DFT results

V6O7F5 (space group P1) by r2SCAN+U => unit cell volume (18 atoms) 193.0 Å³, volume per atom 10.72 Å³
Hg3As2I2 (space group C2/m) by DFT-LDA => unit cell volume (Z = 2) 407.5 Å³
AlIn2Ga3As2Sb4 (space group C222) by r2SCAN meta-GGA => unit cell volume (Z = 2) 558.7 Å³
IrCoGeSi (space group P21) by SevenNet-l3i5 (machine-learned potential) => unit cell volume (8 atoms) 107.3 Å³, volume per atom 13.41 Å³
MoNi3 (space group P63/mmc) by r2SCAN meta-GGA => unit cell volume (8 atoms) 92.66 Å³
triclinic copper(II) tungstate by optB88-vdW => unit cell volume (12 atoms) 136.3 Å³, volume per atom 11.36 Å³
ScAuS2 (space group P3m1) by PET-MAD-S 1.6 (machine-learned potential) => unit cell volume 82.26 Å³, number of atoms in the cell 4
Na3BiS4 (space group I-42m) by r2SCAN+SOC => unit cell volume (16 atoms) 474.6 Å³
CaMoSe2Cl (space group I-4m2) by DFT-LDA => unit cell volume (Z = 2) 250.0 Å³
Pb3Si3N8 (space group P-6) by DFT (PBEsol) => unit cell volume 192.1 Å³, number of atoms in the cell 14
Ti3RuO8 (space group Pmmm) by r2SCAN meta-GGA => unit cell volume (12 atoms) 125.8 Å³
CoMo (space group Pm-3m) by r2SCAN meta-GGA (remark: not the ground state) => unit cell volume (Z = 1) 26.92 Å³, volume per atom 13.46 Å³
InGaY4N6 (space group Cm) by MACE-MPA-0 (machine-learned potential) => unit cell volume 389.0 Å³, number of atoms in the cell 24
K3SbCl6 (space group Fm-3m) by r2SCAN meta-GGA => unit cell volume (Z = 4) 1370 Å³
Ru8Co (space group I4/mmm) by GAM => unit cell volume (18 atoms) 253.2 Å³, volume per atom 14.06 Å³
yttrium hexaboride (space group Pm-3m) by DFT (PBE) => unit cell volume (Z = 1) 68.81 Å³